Simulation summary

Task: estimate the r²SCAN result for the ZrGeSb(1 0 0) surface (#129) (outermost layer ZrGeSb, subsurface ZrGeSb).
Answer: E<sub>vac</sub> − E<sub>F</sub> 4.1 eV

Task: estimate the HSE06 result for the (010) surface of Y3RhNi (P21/m) (11.8 Å film).
Answer: E<sub>vac</sub> − E<sub>F</sub> 3.0 eV

Task: estimate the GAM result for the Al<sub>5</sub>Ni<sub>4</sub>Ru(1 1 0) surface (#123) (4.1 Å film).
Answer: E<sub>vac</sub> − E<sub>F</sub> 4.6 eV

Q: What does r²SCAN give for the (001) surface of CaRu2Ge2 (I4/mmm)?
A: The E<sub>vac</sub> − E<sub>F</sub> is 2.5 eV.

Q: What does r²SCAN give for the Fe<sub>4</sub>CaSr<sub>3</sub>O<sub>12</sub>(0 1 1) surface (#38) (outermost layer half a layer of O, subsurface Sr<sub>2</sub>Fe<sub>2</sub>O)?
A: The E<sub>vac</sub> − E<sub>F</sub> is 5.7 eV.

Q: What does r²SCAN give for the Sn<sub>2</sub>PtPdBa(0 0 1) surface (#129) (outermost layer half a layer of Ba, subsurface Pt)?
A: The E<sub>vac</sub> − E<sub>F</sub> is 1.9 eV.

Task: estimate the PBEsol result for the Co<sub>2</sub>TiP<sub>2</sub>(11-20) surface (#164) (5.4 Å film).
Answer: E<sub>vac</sub> − E<sub>F</sub> 4.6 eV

Task: estimate the r²SCAN result for the (130) surface of Ti3ZnN (Cmcm).
Answer: E<sub>vac</sub> − E<sub>F</sub> 4.0 eV